According to r²SCAN, orthorhombic ZrNbAl<sub>2</sub> [Pnma] has a mean atoms-in-molecules (AIM) charge on Zr of 1.19 e, a mean atoms-in-molecules (AIM) charge on Nb of -0.06 e and a mean atoms-in-molecules (AIM) charge on Al of -0.57 e.

According to r2SCAN+rVV10 with HSE06 band edges, an YF<sub>3</sub>(010) [Pnma]/AcCl<sub>3</sub>(11-20) [P6<sub>3</sub>/m] junction has a barrier height for holes going from YF<sub>3</sub> to AcCl<sub>3</sub> of -2.55 eV and a barrier height for electrons going from AcCl<sub>3</sub> to YF<sub>3</sub> of 1.48 eV.

At the r²SCAN level, monoclinic Ag<sub>3</sub>(O<sub>2</sub>)F<sub>2</sub> [C2/m] shows a mean atoms-in-molecules (AIM) charge on Ag of 0.77 e, a mean atoms-in-molecules (AIM) charge on O of -0.42 e and a mean atoms-in-molecules (AIM) charge on F of -0.74 e.

At the PBEsol level, monoclinic In<sub>2</sub>Al<sub>2</sub>N<sub>3</sub>As [Pm] ((001) in-plane biaxial strain of -2%) shows a lowest ω<sub>opt</sub>(Γ) (< 0 if imaginary) of 54.27 1/cm.

According to G₀W₀@HSE06 with spin-orbit coupling, chalcopyrite CdSnAs2 [I-42d] has a signed inversion gap at the G0W0 level (negative when bands are inverted) of 0.22 eV and a G₀W₀ margin of the topological class of 0.22 eV.

At the r²SCAN level, sulvanite copper niobium sulfide (remark: signs depend on the cell's orientation) shows a clamped-ion electro-optic coefficient r<sub>41</sub> of 0.82 pm/V.

According to r²SCAN, CuB₂S₄O₁₆ [P1̄] (calculated at 300 K) has a median heat-carrier speed of 2.4 km/s.

At the r2SCAN+rVV10 level, Sb<sub>2</sub>Te<sub>3</sub>(0001) [R-3m] covered by Sr<sub>2</sub>ZnN<sub>2</sub>(001) [I4/mmm] shows a work of separation per unit area of 0.681 J m-2, a minimum interfacial distance of 3.42 angstrom and an interfacial dipole energy of -2.71 eV.

According to r2SCAN+U, orthorhombic perovskite strontium plutonate has an abs(m<sub>spin</sub>) on Pu (SOC) of 3.41 Bohr magnetons and a total spin magnetic moment with spin-orbit coupling of 3.85 μB per formula unit.

According to r2SCAN+rVV10 with HSE06 band edges, an AlInP<sub>2</sub>(100) [P-4m2] [zincblende (110)]/Li<sub>3</sub>TaO<sub>4</sub>(001) [C2/c] junction has a barrier height for holes going from AlInP<sub>2</sub> to Li<sub>3</sub>TaO<sub>4</sub> of 3.30 eV and a barrier height for electrons going from Li<sub>3</sub>TaO<sub>4</sub> to AlInP<sub>2</sub> of -0.667 eV.

At the r²SCAN level, EuAs₂O₆ [P3̄1m] shows a 4p-projected electron count per As site in the occupied bands of 1.2, an occupied As 4p band center relative to the Fermi level of -9.35 eV, a 2p-projected electron count per O site in the occupied bands of 4.7 and an occupied O 2p band center relative to the Fermi level of -6.52 eV.

According to r²SCAN, MnRu6Ga5 [Cmmm] has an elastic stiffness constant C<sub>11</sub> of 389 GPa, an elastic stiffness constant C<sub>12</sub> of 112 GPa, an elastic stiffness constant C<sub>13</sub> of 169 GPa, an elastic stiffness constant C<sub>22</sub> of 386 GPa, an elastic stiffness constant C<sub>23</sub> of 169 GPa and an elastic stiffness constant C<sub>33</sub> of 339 GPa.

At the r²SCAN level, trigonal Cs<sub>3</sub>Sc(AsO<sub>4</sub>)<sub>2</sub> [P-3m1] shows a ⟨V<sub>Bader</sub>⟩(Cs) of 32.2 Å³, a ⟨V<sub>Bader</sub>⟩(Sc) of 8.5 Å³, a ⟨V<sub>Bader</sub>⟩(As) of 7.4 Å³ and a ⟨V<sub>Bader</sub>⟩(O) of 16.3 Å³.

According to r2SCAN+U, monoclinic LaMoO<sub>4</sub> [C2/c] (remark: without LO-TO splitting) has a highest phonon wavenumber at q = 0 (without LO–TO splitting) of 786 1/cm.

According to time-dependent r2SCAN, tetragonal Mg<sub>3</sub>ZrIr<sub>4</sub> [P4/mmm] has an energy loss at the strongest EEL peak by time-dependent density functional theory of 22.8 eV.

According to r2SCAN+rVV10, orthorhombic KTlHgSe<sub>2</sub> [Pccm] has a ΔE<sub>hull</sub> of 128 meV atom⁻¹, a cohesion energy of 2.45 eV per atom, a density ρ of 4.82 g/cm3 and a SOC-corrected formation energy of -0.545 eV per atom.

According to r2SCAN+rVV10, monoclinic PbEuI<sub>4</sub> [C2/m] has a 5p-projected electron count per I site in the occupied bands of 5.3 and an occupied I 5p band centre relative to the VBM of -3.74 eV.

According to r2SCAN+U shifted to the HSE06 gap, trigonal KTlUCl<sub>6</sub> [P-31c] has a static refractive index n(0) of 1.69, an electronic dielectric constant of 2.86, an optical constant n at 589 nm of 1.72, a birefringence Δn at long wavelengths of 0.023, a birefringence at a wavelength of 589 nm of 0.026 and an Abbe value of 30.

At the r²SCAN level, orthorhombic Ta<sub>6</sub>Mo<sub>5</sub>Zn [Immm] shows a 5d-projected electron count per Ta site in the occupied bands of 3.9, an occupied Ta 5d band center relative to the Fermi level of -2.18 eV, a 4d-projected electron count per Mo site in the occupied bands of 5.4, an occupied Mo 4d band center relative to the Fermi level of -2.09 eV, a 3d-projected electron count per Zn site in the occupied bands of 9.9 and an occupied Zn 3d band center relative to the Fermi level of -7.27 eV.

At the PET-OMat-S (machine-learned potential) level, tetragonal iron(III) arsenate [I4<sub>1</sub>md] shows a lowest ω<sub>opt</sub>(Γ) (< 0 if imaginary) of 111.2 1/cm.

At the HSE06 level, CuMgO₂ [I4₁/amd] shows a computed smallest direct gap of 3.93 eV.

At the r2SCAN+U+rVV10 level, molysite (iron trichloride) shows a r.m.s. amplitude of thermal vibration of Fe along the c-axis at T = 298 K of 0.139 angstrom, an rms vibrational amplitude of iron in a direction perpendicular to c at 298 K of 0.116 angstrom, a r.m.s. amplitude of thermal vibration of Cl along the c-axis at T = 298 K of 0.140 angstrom and an rms vibrational amplitude of chlorine in a direction perpendicular to c at 298 K of 0.132 angstrom.

At the r2SCAN+U level, tetragonal GeVO<sub>4</sub> [I4<sub>1</sub>md] shows a largest site-resolved magnetic moment of 0.82 Bohr magnetons, a saturation magnetization of 0.00 T and a lowest energy among non-FM spin configurations, referenced to FM of -2 meV per magnetic atom.

According to r2SCAN+rVV10, monoclinic Cs<sub>3</sub>BiO [Cm] has a compression modulus of 13 GPa.